Crystal & Space group & Functional & Result \\
\hline
Sn$_{12}$Pd$_4$Sr & Im-3 & DFT (r2SCAN) & mean Bader atomic volume of strontium 21.0 Å^3; mean Bader atomic volume of palladium 22.0 Å^3; mean Bader atomic volume of tin 26.4 Å^3 \\
Y$_6$SbTe$_3$S$_2$ & C2/m & r2SCAN+rVV10 & worst-axis ρ$_{0λ}$ 55.8 ×10⁻¹⁶ Ω m² \\